DFT results

- NiNb<sub>2</sub>S<sub>4</sub>Se<sub>2</sub>, antimony-for-sulfur substitution (Sb<sub>S</sub>) (next to 3 Nb) in a sheet, 1 in every 12 substituted: r²SCAN (remark: doubtful: the result may have an error that comes from the set-up or the analysis) mean distance between the dopant and its 3 nearest neighbours 2.893 Å